First-principles data

Formula; Space group; System; Theory; Result; expt.
HgIn2GeTe4; I-42m; -; r²SCAN+rVV10; "crystallographic density D_x 6.96 g/cm^3; crystal binding energy relative to isolated atoms 2.66 eV atom⁻¹; N(E_F) 0.146 per eV per atom"; -
V5F12; P2; -; r²SCAN+rVV10; "crystallographic density D_x 3.98 g/cm^3; crystal binding energy relative to isolated atoms 5.24 eV atom⁻¹; N(E_F) 0.154 per eV per atom"; -
AuPd2In; P3m1; -; DFT (PBEsol); "crystallographic density D_x 12.94 g/cm^3; mean NN distance 2.744 Å; unit-cell edge length a 2.973 Å; cell parameter along the c axis 8.799 Å; average Pd-site bond length (12 nearest neighbors) 2.866 Å"; -
LiMn2SbO6; R3; -; r2SCAN meta-GGA; "crystallographic density D_x 5.21 g/cm^3; crystal binding energy relative to isolated atoms 4.69 eV atom⁻¹"; -
RbZnScTe3; Cmcm; -; r²SCAN+rVV10; "crystallographic density D_x 5.04 g/cm^3; decomposition energy ΔE_d (compound minus competing phases) -13 meV atom⁻¹; crystal binding energy relative to isolated atoms 3.55 eV atom⁻¹"; -
Cs3Y2Sb3; Pmmn; -; r2SCAN meta-GGA; "crystallographic density D_x 4.34 g/cm^3; decomposition energy ΔE_d (compound minus competing phases) 118 meV atom⁻¹; crystal binding energy relative to isolated atoms 3.10 eV atom⁻¹"; -
Ir2As; Fm-3m; treated as non-magnetic; r2SCAN meta-GGA; "crystallographic density D_x 16.24 g/cm^3; crystal binding energy relative to isolated atoms 5.75 eV atom⁻¹; N(E_F) 0.27 per eV per atom"; -
Al2Se3; Imm2; -; r²SCAN+rVV10; "crystallographic density D_x 3.90 g/cm^3; crystal binding energy relative to isolated atoms 4.11 eV atom⁻¹"; "Al2Se3 (defect wurtzite, P63mc): density 3.91 g/cm³; Al2Se3 (phase not stated): cohesive energy 3.93 eV per atom (heats of formation)"
BaBr2; Amm2; -; r²SCAN+rVV10; "crystallographic density D_x 4.91 g/cm^3; decomposition energy ΔE_d (compound minus competing phases) -832 meV atom⁻¹; crystal binding energy relative to isolated atoms 4.28 eV atom⁻¹"; BaBr2 (Pnma): density 4781 kg/m³, or 4.781 g/cm³ (297 K), cohesive energy 3.97 eV per atom
Hf4Os5Sn; R-3m; no spin; r2SCAN meta-GGA; "crystallographic density D_x 17.42 g/cm^3; crystal binding energy relative to isolated atoms 7.50 eV atom⁻¹; N(E_F) 0.10 per eV per atom"; -
LiMnScF7; Cc; -; r²SCAN+U; "crystallographic density D_x 3.36 g/cm^3; decomposition energy ΔE_d (compound minus competing phases) 29 meV atom⁻¹"; -
LaIn2; Imma; -; r2SCAN meta-GGA; "crystallographic density D_x 7.17 g/cm^3; decomposition energy ΔE_d (compound minus competing phases) -18 meV atom⁻¹; crystal binding energy relative to isolated atoms 3.58 eV atom⁻¹; N(E_F) 0.43 per eV per atom"; -
Pb2LuNbO6; R3; -; r2SCAN meta-GGA; "crystallographic density D_x 8.99 g/cm^3; decomposition energy ΔE_d (compound minus competing phases) 35 meV atom⁻¹; crystal binding energy relative to isolated atoms 5.86 eV atom⁻¹"; -
MgCuSn; P4/nmm; -; DFT (PBEsol); "crystallographic density D_x 6.01 g/cm^3; N(E_F) 0.28 per eV per atom"; -
Mn2TlAsTe; P4/mmm; -; r2SCAN meta-GGA; "crystallographic density D_x 6.56 g/cm^3; decomposition energy ΔE_d (compound minus competing phases) 21 meV atom⁻¹; crystal binding energy relative to isolated atoms 3.16 eV atom⁻¹"; -
Y6NiC3; P-3m1; -; r2SCAN meta-GGA; "crystallographic density D_x 4.76 g/cm^3; decomposition energy ΔE_d (compound minus competing phases) 85 meV atom⁻¹; crystal binding energy relative to isolated atoms 5.56 eV atom⁻¹; N(E_F) 0.46 per eV per atom"; -
Na2InBr3; P4/nmm; -; r²SCAN+rVV10; "crystallographic density D_x 3.88 g/cm^3; decomposition energy ΔE_d (compound minus competing phases) 37 meV atom⁻¹; crystal binding energy relative to isolated atoms 2.97 eV atom⁻¹"; -
CeMgAg2; Fm-3m; -; DFT (PBE); "crystallographic density D_x 6.87 g/cm^3; decomposition energy ΔE_d (compound minus competing phases) 18 meV atom⁻¹; crystal binding energy relative to isolated atoms 2.92 eV atom⁻¹; N(E_F) 2.22 per eV per atom"; -
BaAuGe3; I4mm; -; r2SCAN meta-GGA; "crystallographic density D_x 8.06 g/cm^3; decomposition energy ΔE_d (compound minus competing phases) 11 meV atom⁻¹; crystal binding energy relative to isolated atoms 3.89 eV atom⁻¹; N(E_F) 0.23 per eV per atom"; -
Gd2ThSi6; P6/mmm; -; r2SCAN meta-GGA; "crystallographic density D_x 6.67 g/cm^3; decomposition energy ΔE_d (compound minus competing phases) 37 meV atom⁻¹; crystal binding energy relative to isolated atoms 5.25 eV atom⁻¹; N(E_F) 0.57 per eV per atom"; -
Ag2MnTeO6; Imm2; -; DFT (PBE); "crystallographic density D_x 6.32 g/cm^3; decomposition energy ΔE_d (compound minus competing phases) 59 meV atom⁻¹; crystal binding energy relative to isolated atoms 3.86 eV atom⁻¹"; -
BaMn2O3; Immm; -; r²SCAN+rVV10; "crystallographic density D_x 5.93 g/cm^3; crystal binding energy relative to isolated atoms 5.25 eV atom⁻¹"; -
BaUWO7; Cmcm; -; r2SCAN meta-GGA; "crystallographic density D_x 7.82 g/cm^3; decomposition energy ΔE_d (compound minus competing phases) 71 meV atom⁻¹; crystal binding energy relative to isolated atoms 6.48 eV atom⁻¹"; -
Sr2SnSe4; I41/a; -; r2SCAN meta-GGA; "crystallographic density D_x 4.01 g/cm^3; decomposition energy ΔE_d (compound minus competing phases) 7 meV atom⁻¹; crystal binding energy relative to isolated atoms 3.96 eV atom⁻¹"; -